According to r²SCAN+rVV10, Na3Tl5I8 in R-3m has a number of 6s electrons per thallium atom in filled states of 2.0, a centre of gravity of the occupied Tl 6s states with respect to the top of the valence band of -4.62 eV, a number of 6p electrons per thallium atom in filled states of 1.0, a number of 5p electrons per iodine atom in filled states of 5.4 and a centre of gravity of the occupied I 5p states with respect to the top of the valence band of -2.18 eV. At the r²SCAN level, Sc2AgGa in Fm-3m shows a number of 3d electrons per scandium atom in filled states of 1.8, a band center ε_3d − EF of occupied Sc states of -1.89 eV, a number of 4d electrons per silver atom in filled states of 9.7, a band center ε_4d − EF of occupied Ag states of -5.47 eV, a number of 4s electrons per gallium atom in filled states of 1.3 and a band center ε_4s − EF of occupied Ga states of -6.54 eV. According to r²SCAN+U, TiV3Sb2(PO4)6 in P1 has a number of 3d electrons per titanium atom in filled states of 2.0, a centre of gravity of the occupied Ti 3d states with respect to the top of the valence band of -3.44 eV, a number of 3d electrons per vanadium atom in filled states of 3.0, a centre of gravity of the occupied V 3d states with respect to the top of the valence band of -3.31 eV, a number of 5s electrons per antimony atom in filled states of 1.8 and a centre of gravity of the occupied Sb 5s states with respect to the top of the valence band of -8.65 eV. According to r²SCAN, Y6P3TeS2 in C2/m has a number of 4d electrons per yttrium atom in filled states of 2.1, a number of 3p electrons per phosphorus atom in filled states of 4.0, a band center ε_3p − EF of occupied P states of -3.38 eV, a number of 5s electrons per tellurium atom in filled states of 1.6, a band center ε_5s − EF of occupied Te states of -12.73 eV and a number of 5p electrons per tellurium atom in filled states of 4.5. According to r²SCAN, FeNi4Rh4 in I4/mmm has a number of 3d electrons per iron atom in filled states of 6.5, a band center ε_3d − EF of occupied Fe states of -3.34 eV, a number of 3d electrons per nickel atom in filled states of 8.8, a band center ε_3d − EF of occupied Ni states of -2.08 eV, a number of 4d electrons per rhodium atom in filled states of 8.3 and a band center ε_4d − EF of occupied Rh states of -3.03 eV. According to r²SCAN, Na3ErV2O8 in P21/c has a number of 5d electrons per erbium atom in filled states of 1.2, a centre of gravity of the occupied Er 5d states with respect to the top of the valence band of -2.48 eV, a number of 3d electrons per vanadium atom in filled states of 3.0, a centre of gravity of the occupied V 3d states with respect to the top of the valence band of -2.78 eV, a number of 2p electrons per oxygen atom in filled states of 4.9 and a centre of gravity of the occupied O 2p states with respect to the top of the valence band of -1.67 eV. According to r²SCAN, Cr5Rh6Si in Immm has a number of 3d electrons per chromium atom in filled states of 4.9, a band center ε_3d − EF of occupied Cr states of -2.03 eV, a number of 4d electrons per rhodium atom in filled states of 8.3, a band center ε_4d − EF of occupied Rh states of -2.99 eV, a number of 3p electrons per silicon atom in filled states of 2.8 and a band center ε_3p − EF of occupied Si states of -4.59 eV. According to r²SCAN, Nb4SnGeB2 in P-6m2 has a number of 4d electrons per niobium atom in filled states of 4.2, a band center ε_4d − EF of occupied Nb states of -2.71 eV, a number of 5s electrons per tin atom in filled states of 1.3, a band center ε_5s − EF of occupied Sn states of -7.84 eV, a number of 5p electrons per tin atom in filled states of 2.6 and a band center ε_5p − EF of occupied Sn states of -3.35 eV. At the r²SCAN level, Ti3Mo3Ga2 in R32 shows a number of 3d electrons per titanium atom in filled states of 2.8, a band center ε_3d − EF of occupied Ti states of -1.66 eV, a number of 4d electrons per molybdenum atom in filled states of 5.4, a band center ε_4d − EF of occupied Mo states of -1.89 eV, a number of 4s electrons per gallium atom in filled states of 1.1 and a band center ε_4s − EF of occupied Ga states of -7.16 eV. According to r²SCAN+rVV10, LiBiSnCl6 in P-31c has a number of 3p electrons per chlorine atom in filled states of 5.5 and a centre of gravity of the occupied Cl 3p states with respect to the top of the valence band of -2.70 eV. According to r²SCAN, Sc5Ge2Se2 in Cmce has a number of 4p electrons per selenium atom in filled states of 4.7 and a band center ε_4p − EF of occupied Se states of -5.06 eV. At the r²SCAN level, MnCoSn4 in I4/m shows a number of 5p electrons per tin atom in filled states of 2.7 and a band center ε_5p − EF of occupied Sn states of -3.78 eV.